Simulation summary

Task: estimate the DFT-r2SCAN result for La$_{3}$PdPt$_{2}$Sn$_{3}$ (P$\bar{6}$2m, hexagonal).
Answer: bulk modulus 96 GPa

Q: What does DFT-PBEsol give for AgCa$_{2}$GaN (P2$_{1}$/m, monoclinic)?
A: The bulk modulus is 58 GPa.

Task: estimate the DFT-r2SCAN result for Co$_{2}$TiV (P4/mmm, tetragonal).
Answer: bulk modulus 185 GPa

Task: estimate the r2SCAN+rVV10 result for C15H12N4OS (P-1).
Answer: bulk modulus 14 GPa

Task: estimate the DFT-r2SCAN result for Al$_{4}$Au$_{3}$MgSr$_{2}$ (P$\bar{4}$m2, tetragonal).
Answer: bulk modulus 72 GPa

Q: What does DFT-r2SCAN give for B$_{7}$ClO$_{13}$Zn$_{3}$ (R3c, rhombohedral)?
A: The bulk modulus is 151 GPa.

Q: What does DFT-r2SCAN give for CuGaSn (F-43m)?
A: The bulk modulus is 81 GPa.

Q: What does DFT-r2SCAN give for inverse Heusler Fe$_{2}$GaMn?
A: The bulk modulus is 153 GPa.

Task: estimate the DFT-r2SCAN result for N$_{5}$Sc$_{8}$ (R$\bar{3}$m, rhombohedral).
Answer: bulk modulus 123 GPa

Q: What does DFT-r2SCAN give for Ti2Pd3 (C2/m)?
A: The bulk modulus is 168 GPa.

Q: What does DFT-r2SCAN give for AuBTaTi (Cmcm, orthorhombic)?
A: The bulk modulus is 213 GPa.

Q: What does DFT-r2SCAN give for Al$_{3}$MnNi$_{2}$Ti$_{3}$ (P$\bar{6}$2m, hexagonal)?
A: The bulk modulus is 144 GPa.

Task: estimate the DFT-PBEsol result for Ag$_{2}$BSe$_{4}$Tl (I$\bar{4}$, tetragonal).
Answer: bulk modulus 62 GPa

Task: estimate the r2SCAN+rVV10 result for C5H8LiNO4 (P1).
Answer: bulk modulus 35 GPa

Q: What does DFT-r2SCAN give for L21 Cu$_{2}$InLa?
A: The bulk modulus is 79 GPa.

Q: What does DFT-r2SCAN give for CuGaNb$_{6}$ (Pm$\bar{3}$, cubic)?
A: The bulk modulus is 175 GPa.

Task: estimate the DFT-r2SCAN result for Al$_{7}$La$_{8}$MgO$_{24}$ (Pm$\bar{3}$m, cubic).
Answer: bulk modulus 201 GPa

Task: estimate the DFT-r2SCAN result for orthorhombic-II HfO$_{2}$.
Answer: bulk modulus 251 GPa
In experiments on it, the bulk modulus is 340 GPa (PbCl2 type).

Task: estimate the DFT-r2SCAN result for AgAu$_{2}$Mg$_{2}$ (P4/mbm, tetragonal).
Answer: bulk modulus 82 GPa

Q: What does DFT-r2SCAN give for Ge$_{8}$N$_{10}$Zn (R$\bar{3}$, rhombohedral)?
A: The bulk modulus is 40 GPa.

Q: What does DFT-PBEsol give for MgNi$_{3}$Pd$_{4}$ (P4/mmm, tetragonal)?
A: The bulk modulus is 176 GPa.

Task: estimate the DFT-r2SCAN result for U2Al3Si (R-3m).
Answer: bulk modulus 84 GPa

Task: estimate the r2SCAN+rVV10 result for Cl$_{4}$GaK (Pnna, orthorhombic).
Answer: bulk modulus 14 GPa

Task: estimate the r2SCAN+rVV10 result for Cl$_{4}$Na$_{2}$Sr (Cmcm, orthorhombic).
Answer: bulk modulus 29 GPa